Calculated properties

| formula | space group | theory | remark | result |
|---|---|---|---|---|
| VNbS4 | P2_1/c | r2SCAN | - | unit-cell volume 224.3 Å³; number of atoms in the cell 12 |
| Ta3Rh2Si3 | Cmcm | PBE | - | cell volume V 482.6 Å³; number of atoms in the cell 32 |
| ScRuSi | P-62m | PBEsol | - | cell volume 135.5 Å³; number of atoms in the cell 9 |
| InAlAsSb | Pmm2 | PBE | - | cell volume 118.6 Å³; number of formula units Z 1 |
| Cu6Zn2N | Fm-3m | r2SCAN | - | volume of the unit cell (Z = 4) 419.7 Å³ |
| Cs2Au3S2I | R-3m | PBE | - | unit-cell volume (hexagonal axes) 966.0 Å³; number of atoms in the cell 24 |
| Fe2IrNi | P2/m | SevenNet-l3i5 (machine-learned potential) | not the ground state | cell volume (Z = 1) 48.09 Å³; volume per atom 12.02 Å³ |
| FeAu2Zn | Fm-3m | MACE-MPA-0 (machine-learned potential) | - | unit cell volume (Z = 4) 250.7 Å³ |
| Ba3In3Ge2SbO14 | P321 | r2SCAN | - | volume of the conventional unit cell 368.8 Å³; number of formula units Z 1; volume per atom 16.04 Å³ |
| Nb7Rh | R-3m | r2SCAN | - | cell volume V (hexagonal axes, Z = 6) 834.2 Å³ |
| PdTiF6 | Fm-3m | r2SCAN | - | unit-cell volume (Z = 4) 520.6 Å³ |
| Mg4ZnGa | I422 | AM05 | - | unit cell volume 238.0 Å³; number of formula units Z 2 |
| PbZrO3 | P4mm | PBEsol | - | unit cell volume (Z = 1) 72.11 Å³ |
| AuInSTe | I2_12_12_1 | MACE-MPA-0+D3(BJ) (machine-learned potential) | - | cell volume (Z = 4) 450.7 Å³; volume per atom 28.17 Å³ |
| Zn6GaHfTiO4N5 | Cc | HSE06 | - | unit cell volume (72 atoms) 891.4 Å³ |
| Mg4VPAs6 | Cm | PBEsol | - | cell volume (Z = 2) 588.0 Å³ |
| La3Pd4Zn4 | Immm | r2SCAN | - | unit cell volume 451.0 Å³; number of atoms in the cell 22; volume per atom 20.50 Å³ |
| Sc2NCl2 | P-3m1 | vdW-DF3-opt2 | - | unit-cell volume 84.40 Å³; number of atoms in the cell 5 |
| MgWN2 | P6_3/mmc | AM05 | - | cell volume V (Z = 2) 76.89 Å³ |
| AgZn2AlSe4 | I-42m | r2SCAN | - | unit cell volume 378.6 Å³; number of atoms in the cell 16 |
| K2TiCl6 | P-31m | r²SCAN+rVV10 | - | volume of the conventional unit cell 276.8 Å³; number of atoms in the cell 9 |
| YRhGe2 | Pnma | r2SCAN | - | cell volume 288.5 Å³; number of atoms in the cell 16 |
| PdNiGeSi | Pmn2_1 | r2SCAN | - | unit cell volume (8 atoms) 112.7 Å³ |
| Li3Mg | Fm-3m | PBEsol | - | conventional cell volume (16 atoms) 322.2 Å³ |